Computed values

1. La2Ir4InGa3 (P-4m2): DFT-r2SCAN per-atom electron population of the occupied In(5s) states 1.1, barycentre of the filled part of the In 5s band referenced to the Fermi energy -6.29 eV, per-atom electron population of the occupied In(5p) states 1.9, barycentre of the filled part of the In 5p band referenced to the Fermi energy -3.75 eV, per-atom electron population of the occupied Ga(4s) states 1.1, barycentre of the filled part of the Ga 4s band referenced to the Fermi energy -7.07 eV
2. Hf₄AlC₃ (P6₃/mmc): DFT-r2SCAN per-atom electron population of the occupied Hf(5d) states 2.8, per-atom electron population of the occupied Al(3p) states 2.3, barycentre of the filled part of the Al 3p band referenced to the Fermi energy -2.23 eV, per-atom electron population of the occupied C(2p) states 3.3, barycentre of the filled part of the C 2p band referenced to the Fermi energy -3.30 eV
3. CaPtCl₆ (C2/c): r2SCAN+rVV10 per-atom electron population of the occupied Pt(5d) states 8.0, centroid of the occupied Pt 5d PDOS (E_VBM = 0) -3.46 eV, per-atom electron population of the occupied Cl(3p) states 5.4, centroid of the occupied Cl 3p PDOS (E_VBM = 0) -2.04 eV
4. Pd₅AuIn₆ (Cmmm): DFT-r2SCAN per-atom electron population of the occupied Pd(4d) states 9.4, barycentre of the filled part of the Pd 4d band referenced to the Fermi energy -3.32 eV, per-atom electron population of the occupied Au(5d) states 9.6, barycentre of the filled part of the Au 5d band referenced to the Fermi energy -5.37 eV, per-atom electron population of the occupied In(5s) states 1.0, barycentre of the filled part of the In 5s band referenced to the Fermi energy -6.72 eV
5. Na₂C₂ (I4₁/acd): DFT-r2SCAN per-atom electron population of the occupied C(2p) states 3.3, centroid of the occupied C 2p PDOS (E_VBM = 0) -1.42 eV
6. KIr4O8 (I4/m): DFT-r2SCAN per-atom electron population of the occupied K(3p) states 6.0, barycentre of the filled part of the K 3p band referenced to the Fermi energy -14.20 eV, per-atom electron population of the occupied Ir(5d) states 6.8, barycentre of the filled part of the Ir 5d band referenced to the Fermi energy -3.53 eV, per-atom electron population of the occupied O(2p) states 4.9, barycentre of the filled part of the O 2p band referenced to the Fermi energy -5.58 eV
7. Ba₂LaTi₂O₇ (I4/mmm): r2SCAN+U per-atom electron population of the occupied Ti(3d) states 2.0, barycentre of the filled part of the Ti 3d band referenced to the Fermi energy -5.18 eV, per-atom electron population of the occupied O(2p) states 5.0, barycentre of the filled part of the O 2p band referenced to the Fermi energy -5.16 eV
8. Ca₂HfZrN₄ (P2/m): DFT-r2SCAN per-atom electron population of the occupied Hf(5d) states 2.0, centroid of the occupied Hf 5d PDOS (E_VBM = 0) -2.87 eV, per-atom electron population of the occupied Zr(4d) states 2.1, centroid of the occupied Zr 4d PDOS (E_VBM = 0) -2.87 eV, per-atom electron population of the occupied N(2p) states 4.4, centroid of the occupied N 2p PDOS (E_VBM = 0) -2.23 eV
9. WPd2 (Immm): DFT-r2SCAN per-atom electron population of the occupied W(5d) states 4.8, barycentre of the filled part of the W 5d band referenced to the Fermi energy -3.01 eV, per-atom electron population of the occupied Pd(4d) states 9.1, barycentre of the filled part of the Pd 4d band referenced to the Fermi energy -3.83 eV
10. PtGeSe (Pca21): DFT-r2SCAN per-atom electron population of the occupied Se(4p) states 4.4, centroid of the occupied Se 4p PDOS (E_VBM = 0) -3.54 eV
11. tetragonal TlInSe₂ (I4/mcm): r2SCAN+rVV10 per-atom electron population of the occupied Tl(6s) states 1.8, centroid of the occupied Tl 6s PDOS (E_VBM = 0) -4.70 eV, per-atom electron population of the occupied Tl(6p) states 1.0, per-atom electron population of the occupied In(5s) states 1.0, centroid of the occupied In 5s PDOS (E_VBM = 0) -6.11 eV, per-atom electron population of the occupied In(5p) states 1.6
12. TiPd₆Te (P4/mmm): DFT-r2SCAN per-atom electron population of the occupied Te(5p) states 4.0, barycentre of the filled part of the Te 5p band referenced to the Fermi energy -4.83 eV
13. IrPt₃ (R3̄m): DFT-r2SCAN per-atom electron population of the occupied Ir(5d) states 7.8, barycentre of the filled part of the Ir 5d band referenced to the Fermi energy -3.60 eV, per-atom electron population of the occupied Pt(5d) states 8.9, barycentre of the filled part of the Pt 5d band referenced to the Fermi energy -3.64 eV
14. Cs₃BSe₃O₁₂ (P2₁/c): DFT-r2SCAN per-atom electron population of the occupied O(2p) states 4.9, centroid of the occupied O 2p PDOS (E_VBM = 0) -2.34 eV
15. KAgF₃ (Pnma): DFT-r2SCAN per-atom electron population of the occupied K(3p) states 6.0, centroid of the occupied K 3p PDOS (E_VBM = 0) -11.77 eV, per-atom electron population of the occupied Ag(4d) states 9.3, centroid of the occupied Ag 4d PDOS (E_VBM = 0) -2.97 eV, per-atom electron population of the occupied F(2p) states 5.7, centroid of the occupied F 2p PDOS (E_VBM = 0) -3.61 eV
16. Na₂CdGeS₄ (I4̄): r2SCAN+rVV10 per-atom electron population of the occupied Cd(4d) states 10, centroid of the occupied Cd 4d PDOS (E_VBM = 0) -7.34 eV, per-atom electron population of the occupied Ge(4s) states 1.2, centroid of the occupied Ge 4s PDOS (E_VBM = 0) -9.71 eV, per-atom electron population of the occupied Ge(4p) states 2.2, per-atom electron population of the occupied S(3p) states 4.9